DFT results

Compound  Symmetry  Functional  Average high-frequency dielectric constant ε∞
Ge3TeSe2  P3m1  r2SCAN+rVV10 and r2SCAN  28.99
Au₂SrF₁₂  P-4m2, #115  r2SCAN+rVV10 and r2SCAN  2.48
In₂TeSe  P-6m2, #187  r2SCAN+rVV10 and r2SCAN  8.44
BaTi2O5  C2/m  r2SCAN meta-GGA  5.08
MgZnSn2As4  I-4  r2SCAN+rVV10 and r2SCAN  11.55
SnCaSr  Pnma, #62  r2SCAN meta-GGA  13.09
SrCa₃C₄O₁₂  R32, #155  r2SCAN meta-GGA  2.58